First-principles data

compound, symmetry, system, functional, remark, result
B3KO7Se, "P21/c, #14", -, r2SCAN, -, energy above the ground-state hull 0.0 meV per atom; atomisation energy per atom 5.62 eV/atom; ρ_calc 2.47 g/cm3
"glassy iron-nickel-boron (70 at.% Fe, 5 at.% Ni and 25 at.% B)", -, -, r2SCAN, a learned potential made the glass, "constant-volume specific heat (harmonic approximation, 500 K) 0.521 J/(g K); constant-volume specific heat (harmonic approximation, 600 K) 0.531 J/(g K)"
Na2Sb4O7, C2/c, -, HSE06, -, calculated band gap 4.04 eV
Na(110)/BAs(110), -, -, r2SCAN+rVV10 with HSE06 band edges, this method failed a lab check: a barrier's change between two metals on one substrate, electron Schottky barrier 1.09 eV; hole Schottky barrier 0.668 eV
"BaMoO4(112)/Si(100) interface, lattice match 3", -, -, r2SCAN+rVV10 with HSE06 band edges, -, band offset VBM(BaMoO4) − VBM(Si) -4.64 eV; band offset CBM(BaMoO4) − CBM(Si) -0.232 eV
RhAs2, P21/c, -, HSE06 + SOC, -, undoped Seebeck coefficient α at 600 K (scattering rate ∝ DOS) 402 uV/K; undoped Seebeck coefficient α at 900 K (scattering rate ∝ DOS) 301 uV/K
CaPd2P4, I4/mmm, -, PET-OMat-S (machine-learned potential), -, lowest q = 0 optical phonon frequency ν_opt (minus sign if imaginary) 61.73 1/cm
AlCdInSe4, "I-4, #82", -, r2SCAN, -, total magnetic moment per atom 0.00 μB per atom
Ca2HgCdSe4, I-42m, -, r2SCAN, -, ρ_calc 4.58 g/cm3; energy relative to competing phases 190 meV per atom; atomisation energy per atom 3.21 eV/atom
Cr2O11Ta2, "R-3m, #166", -, r2SCAN+rVV10, -, number of 3d electrons per chromium atom in filled states 3.9; band center ε_3d − E_VBM of occupied Cr states -3.90 eV; number of 5d electrons per tantalum atom in filled states 2.3; band center ε_5d − E_VBM of occupied Ta states -3.79 eV; number of 2p electrons per oxygen atom in filled states 4.7; band center ε_2p − E_VBM of occupied O states -2.41 eV
Bi2Lu6Rh, "P-62m, #189", -, r2SCAN, -, bulk modulus B 68 GPa
C4Cl3CoO4Si, R3, at 4.5 GPa, r2SCAN+D3(BJ), -, cell volume per atom 15.2 A^3/atom
F6LiRbRh, "P312, #149", -, r2SCAN, without LO-TO splitting, highest optical phonon frequency at Γ 600 1/cm
CuGePSe, "R3m, #160", -, r2SCAN, -, ρ_calc 5.01 g/cm3; energy relative to competing phases 23 meV per atom; total density of states (TDOS) at EF 0.12 per eV per atom
C40 chromium disilicide, "P6222, #180", +1.5% [11-20] uniaxial strain, PBEsol, -, elastic strain energy 3.144 meV per atom; uniaxial stress σ (positive in tension) 5.700 GPa
Cl2Cs2I4Te, "I4/mmm, #139", -, r2SCAN+rVV10, -, average electron effective mass 0.39 m_0
Sc0.625Y0.375AlO3, "Pnma, #62", randomly substituted solid solution, r2SCAN, -, formation enthalpy -3.58 eV/atom
Au2SbO3, P21/c, -, r2SCAN+rVV10, -, cell volume per atom 13.6 A^3/atom
BGaMn, "Cmmm, #65", -, r2SCAN, "With all its spins parallel, the crystal lies 8.3 meV per spin above this order in r2SCAN, which is far less than in the model. So its spins don't follow the model, and none of these values can be relied on", mean atomic spin moment of manganese including its induced spin density 2.31 Bohr magnetons
CuInMn2S4, "I-42m, #121", -, B3LYP, -, cell volume per atom 22.7 A^3/atom
Ba3CaLa2Te6, "C2/m, #12", -, r2SCAN+rVV10, -, stiffness coefficient c11 70.8 GPa; stiffness coefficient c12 21.5 GPa; stiffness coefficient c13 33.2 GPa; stiffness coefficient c22 70.9 GPa; stiffness coefficient c23 33.2 GPa; stiffness coefficient c33 62.9 GPa
Cu5Ge, Cmmm, "(100) surface, 3.6 Å film", HSE06, doubtful: it includes the strain energy of another functional's geometry, γ_surf 1.26 J/m2
YOF (yttrium oxide fluoride), "Pnma, #62", O-site vacancy (V_O), r2SCAN with HSE06 band edges, -, N_unpaired (q = +2) 0.00; N_unpaired (q = +1) 1; N_unpaired (q = 0) 0.00; N_unpaired (q = -1) 1; N_unpaired (q = -2) 0.00
Pd8Te, "I4/mmm, #139", -, r2SCAN, -, 400–700 nm absorption cross section per volume of a sphere in water in the small-particle limit 18 μm²/μm³; 700–1350 nm absorption cross section per volume of a sphere in water in the small-particle limit 3.1 μm²/μm³
Sr2CuO2Cl2 (SCOC), "I4/mmm, #139", -, r2SCAN, -, bulk modulus B 61 GPa
Br6RbThTl, "P-31c, #163", -, r2SCAN+rVV10, -, hole effective mass in the ab plane 0.94 m_0; hole effective mass along [001] 1.1 m_0
AgNbO4Rb2, "I-42m, #121", with the lattice vectors of Rb2KNbO4, HSE06, without LO-TO splitting, highest optical phonon frequency at Γ 805 1/cm
AgCa2PaS5, "Cmc21, #36", -, r2SCAN+rVV10, -, energy above the ground-state hull 58 meV per atom; atomisation energy per atom 5.08 eV/atom; ρ_calc 4.28 g/cm3; energy of formation including the spin-orbit interaction -1.771 eV/atom
Ir3Mg2Ti2, "R-3m, #166", -, r2SCAN, -, "number of 3d electrons per titanium atom in filled states 2.9; titanium 3d band centre (filled states only, Fermi level at zero) -2.58 eV; number of 5d electrons per iridium atom in filled states 8.2; iridium 5d band centre (filled states only, Fermi level at zero) -2.92 eV"
Fm-3m NaF(100) on P-43m Cu3NbSe4(110), -, -, r2SCAN+rVV10 with HSE06 band edges, -, band offset VBM(NaF) − VBM(Cu3NbSe4) -4.49 eV; band offset CBM(NaF) − CBM(Cu3NbSe4) 2.20 eV
LaMgRh2, P4/mmm, -, r2SCAN, -, reflectivity for light of wavelength 450 nm 49 %; reflectivity for light of wavelength 550 nm 56 %; reflectivity for light of wavelength 633 nm 56 %; reflectivity for light of wavelength 650 nm 55 %
MoRu3Sc2, "Cmmm, #65", -, r2SCAN, -, "number of 3d electrons per scandium atom in filled states 1.8; scandium 3d band centre (filled states only, Fermi level at zero) -2.45 eV; number of 4d electrons per molybdenum atom in filled states 5.0; molybdenum 4d band centre (filled states only, Fermi level at zero) -3.41 eV; number of 4d electrons per ruthenium atom in filled states 7.4; ruthenium 4d band centre (filled states only, Fermi level at zero) -2.71 eV"